r²SCAN gives SrZn2F6 (P-31m) a frequency of the lowest Γ-point optical mode (negative values denote imaginary frequencies) of 91.70 1/cm, an average ε_∞ of 2.182, a direction-averaged n(0) of 1.477 and a birefringence Δn (n_e − n_o) of -0.023.
r²SCAN predicts that BaRhIn4 (Cmcm) has a V/N of 25.7 Å3/atom.
GGA-PBEsol gives Sr6Bi3IBr2 (C2/m) a V/N of 37.4 Å3/atom.
strained cells' levels (r2SCAN, without spin-orbit coupling) gives ordered BeTe0.6Se0.4 (I-4m2) a hole deformation potential of 3.7 eV.
r²SCAN gives CsLiZnS2 (I-4m2) a modulus of rigidity of 22.6 GPa, a Young's modulus of 55.3 GPa, a Poisson's ratio ν of 0.22, a density of 3.86 g/cc, a bulk modulus under hydrostatic loading of 33.1 GPa and a universal elastic anisotropy index of 0.27.
r²SCAN gives Sc2MgGa2 (P4/mbm) a modulus of rigidity of 46.3 GPa, a Young's modulus of 115 GPa, a Poisson's ratio ν of 0.25, a density of 4.24 g/cc, a bulk modulus under hydrostatic loading of 75.3 GPa and a universal elastic anisotropy index of 2.9.
HSE gives AgHg2FeTe4 (I-42m) a calculated bandgap of 0.85 eV.
r2SCAN+rVV10 predicts that C8H14N2O7 (P-1) has a closest H–O contact distance of 0.98 Å, a closest H–N contact distance of 1.03 Å, a closest C–H contact distance of 1.08 Å, a closest C–O contact distance of 1.23 Å and a C–C nearest-neighbor distance of 1.37 Å.